Calculated properties

We ran SevenNet-0+D3(BJ) (machine-learned potential) on Na2CdSiSe2Te2 [C2] (with the lattice vectors of Ag2CdSiSe2Te2) and found that its min. optical phonon freq. at Γ (imag. as negative) is 10.11 cm^-1.

We ran r2SCAN with HSE06 band edges on VSi2 on Ge(110) (remark: this method failed a lab check: a barrier's change between two nitrides or other such compounds on Si or Ge) and found that its n-type barrier height is 0.620 eV and its p-type barrier height is 0.0327 eV.

We ran r2SCAN on Ac(NO3)2Br [C2/c] and found that its hull distance is 16 meV per atom, its cohesive energy of the solid is 4.37 eV atom⁻¹, its ρ is 4.47 g/cm3 and its ΔE_f with SOC is -1.217 eV atom⁻¹.

When BaRhPdSn2 [P4/nmm] is calculated with r2SCAN, the product of resistivity and electron mean free path along the least favourable axis is 39.9 ×10⁻¹⁶ Ω m².